Calculated properties

formula, symmetry, case, theory, remark, result
Ti-Co-Ir compound TiCo4Ir3, "I4/mmm, No. 139", under 9 GPa pressure, r2SCAN, doubtful: it relaxed to a cell whose proportions differ from the given one's by over 8%, mean density of states in a window of roughly ±0.2 eV centred on EF 0.738 states/eV per atom; spin polarisation near the Fermi level -44.28 %; largest local magnetic moment (spin contribution) 1.956 μ_B
Mo5Ag2, C2/m, -, HISS, -, mean density of states in a window of roughly ±0.2 eV centred on EF 0.452 states/eV per atom
WCo4Ga3, P4/mmm, -, HSE06, "doubtful: a missing or small moment may come from starting with too little spin, or none", mean density of states in a window of roughly ±0.2 eV centred on EF 0.182 states/eV per atom
GaAl3As2Bi2, P3m1, -, MS-B86bl, -, mean density of states in a window of roughly ±0.2 eV centred on EF 0.047 states/eV per atom
nickel tin nitride Ni3SnN, "Pm-3m, No. 221", "biaxial ε∥ = -1.5%, (111) plane", LAK, -, mean density of states in a window of roughly ±0.2 eV centred on EF 0.584 states/eV per atom; strain energy Es 2.427 meV per atom; direction-averaged in-plane stress σip (positive for tension) -1.947 GPa
HfMo3C4, Cmmm, on the lattice of HfTa3C4, HSE06, -, mean density of states in a window of roughly ±0.2 eV centred on EF 0.456 states/eV per atom
Sr-Rh-Ni compound SrRhNi, "Imma, No. 74", -, PBEsol, -, mean density of states in a window of roughly ±0.2 eV centred on EF 0.849 states/eV per atom; Voigt–Reuss–Hill shear modulus 45.80 GPa; aggregate Young's modulus Y (VRH) 120.3 GPa; polycrystalline Poisson's ratio ν (Hill average) 0.314; longitudinal sound velocity vl (polycrystalline) 4.594 km s⁻¹; transverse sound velocity vt of the polycrystalline aggregate 2.393 km s⁻¹
Ta-Pd-Au compound Ta4Pd3Au, "Pm, No. 6", -, HSE06, -, mean density of states in a window of roughly ±0.2 eV centred on EF 0.532 states/eV per atom
Pd-In compound Pd3In2, "P-3m1, No. 164", -, WC, -, mean density of states in a window of roughly ±0.2 eV centred on EF 0.481 states/eV per atom
aluminum(I) oxide, "I4_1/amd, No. 141", at the lattice parameters of Sc2O, OFR2, -, mean density of states in a window of roughly ±0.2 eV centred on EF 0.303 states/eV per atom
1T-PdSe2, P-3m1, at 5 GPa, PBEsol, -, mean density of states in a window of roughly ±0.2 eV centred on EF 0.421 states/eV per atom
hafnium vanadium niobium nitride Hf2VNbN4, "P3m1, No. 156", at the lattice parameters of Hf2TaNbN4, AM05, -, mean density of states in a window of roughly ±0.2 eV centred on EF 0.401 states/eV per atom